DFT results

| compound | symmetry | system | functional | remark | result |
|---|---|---|---|---|---|
| Sn$_2$Ti$_6$N | P$\bar{3}$m1, #164 | - | PBEsol+DMFT at 600 K with a fixed double counting | - | share of the density of states projected onto magnetic ions at the poorer gap edge in dynamical mean-field theory (0 if there is no gap or a wide band sets it) 0.00 %; electronic heat capacity coefficient by DMFT 26.64 mJ/(mol K²) |
| SrTiPd2Al | I-4m2 | on the lattice of SrScPd2Al | PBEsol+DMFT | - | Sommerfeld coefficient γ 22.115 mJ/(mol K²) |
| Ir$_2$RhNb | P4/mmm, #123 | - | DFT-PBEsol | - | frequency of the lowest Γ-point optical mode (negative values denote imaginary frequencies) 140.8 cm⁻¹; directionally averaged linear coefficient of thermal expansion (CTE) at 300 K 6.346 10⁻⁶/K; Gruneisen gamma at 300 K 2.275; isobaric heat capacity C$_p$ at T = 300 K 96.80 J/(mol K); S(298.15 K) 128.16 J/(mol K) |
| CoSc$_6$Se$_2$ | P$\bar{6}$2m, #189 | - | PBEsol+DMFT | - | Sommerfeld coefficient γ 32.787 mJ/(mol K²) |
| Ga$_4$ZnSc$_5$ | P4/mmm, #123 | - | DFT (r2SCAN) | - | formation energy relative to the convex hull 45 meV/atom; E$_{coh}$ 3.89 eV atom⁻¹; DOS at E$_F$ 0.47 per eV per atom; γ$_{band}$ 11.2 mJ/(mol K²); mass density 5.09 g cm⁻³ |
| CoMgDy$_4$ | F$\bar{4}$3m, #216 | - | PBEsol+DMFT at 600 K with a fixed double counting | 4f levels left out | share of the density of states projected onto magnetic ions at the poorer gap edge in dynamical mean-field theory (0 if there is no gap or a wide band sets it) 0.00 %; electronic heat capacity coefficient by DMFT 16.56 mJ/(mol K²) |
| TaVGe | Imma | - | PBEsol+DMFT | - | Sommerfeld coefficient γ 6.423 mJ/(mol K²) |
| RhRuSrSi$_2$ | I$\bar{4}$m2, #119 | - | PBEsol+DMFT | - | Sommerfeld coefficient γ 5.050 mJ/(mol K²) |
| Mg2Pd3O8 | C2/m | - | DFT (r2SCAN) | - | isochoric molar heat capacity at 50 K 21 J/(mol K); isochoric molar heat capacity at 100 K 70 J/(mol K); isochoric molar heat capacity at 200 K 173 J/(mol K); isochoric molar heat capacity at 298 K 234 J/(mol K); isochoric molar heat capacity at 600 K 296 J/(mol K); isochoric molar heat capacity at 1000 K 313 J/(mol K) |
| Ir$_8$ZrY$_3$ | R3m, #160 | - | DFT (r2SCAN) | - | formation energy relative to the convex hull 38 meV/atom; E$_{coh}$ 7.09 eV atom⁻¹; DOS at E$_F$ 0.47 per eV per atom; γ$_{band}$ 13.3 mJ/(mol K²); mass density 14.93 g cm⁻³; heat of formation with spin-orbit effects included -0.842 eV atom⁻¹ |
| AlAu$_6$Ag$_{12}$ | R$\bar{3}$, #148 | - | DFT (r2SCAN) | - | formation energy relative to the convex hull 52 meV/atom; E$_{coh}$ 3.13 eV atom⁻¹; DOS at E$_F$ 0.31 per eV per atom; γ$_{band}$ 14.1 mJ/(mol K²); mass density 12.29 g cm⁻³; heat of formation with spin-orbit effects included -0.052 eV atom⁻¹ |
| NiCu2Zn | P4/mmm | - | first-order quasi-harmonic phonons in HSE06 (with r²SCAN's k-mesh correction) | - | α$_L$ (directional avg., 300 K, HSE06) 16.0 10⁻⁶/K; mean linear thermal expansion coefficient from 300 to 1000 K calculated with HSE06 16.7 10⁻⁶/K; average Grüneisen parameter at 300 K (HSE06) 1.99; HSE06 thermal pressure coefficient at 300 K 6.56 MPa/K; HSE06-calculated bulk modulus in the Reuss approximation at T = 300 K 130.8 GPa; constant-pressure heat capacity C$_p$ at 300 K (HSE06) 97.6 J/(mol K) |